Q: What does HSE06 hybrid DFT give for CuMnTaO6 (P42nm)?
A: The largest sphere-integrated Mn moment magnitude is 2.60 Bohr magnetons, the largest sphere-integrated Cu moment magnitude is 1.12 Bohr magnetons and the largest sphere-integrated O moment magnitude is 0.15 Bohr magnetons.